Computed values

Task: estimate the r²SCAN result for a random alloy of Ti1.5Cr0.5GeC (P63/mmc).
Answer: average sphere-integrated spin moment magnitude per Cr atom 1.83 Bohr magnetons and average sphere-integrated spin moment magnitude per Ti atom 0.05 Bohr magnetons

Task: estimate the r²SCAN result for a random substitutional alloy of Ga0.75Fe0.25N (F-43m).
Answer: average sphere-integrated spin moment magnitude per Fe atom 3.45 Bohr magnetons and average sphere-integrated spin moment magnitude per N atom 0.08 Bohr magnetons

Task: estimate the r2SCAN+U result for a random substitutional alloy of Mo0.25Sn0.75O2 (P42/mnm).
Answer: average sphere-integrated spin moment magnitude per Mo atom 1.15 Bohr magnetons

Task: estimate the r²SCAN result for a random substitutional alloy of LaCu0.875Ga0.125O3 (R-3c).
Answer: average sphere-integrated spin moment magnitude per Cu atom 0.74 Bohr magnetons

Task: estimate the r2SCAN+U result for a random alloy of GdTi0.75Ga0.25O3 (Pnma).
Answer: average sphere-integrated spin moment magnitude per Gd atom 6.84 Bohr magnetons and average sphere-integrated spin moment magnitude per Ti atom 0.66 Bohr magnetons

Task: estimate the r²SCAN result for a random alloy of V3Si0.5Sn0.5 (Pm-3n).
Answer: average sphere-integrated spin moment magnitude per V atom 0.47 Bohr magnetons

Q: What does r2SCAN+U give for a random substitutional alloy of V0.625Sn0.375O2 (Cmmm) (remark: The cell didn't keep the structure that is given, since the atoms of one kind of site moved 0.21 Å together, so its values are those of a distorted form)?
A: The average sphere-integrated spin moment magnitude per V atom is 0.83 Bohr magnetons.

Task: estimate the r²SCAN result for a random substitutional alloy of Sc0.5Np0.5N (Fm-3m).
Answer: average sphere-integrated spin moment magnitude per Np atom 2.83 Bohr magnetons and average sphere-integrated spin moment magnitude per N atom 0.09 Bohr magnetons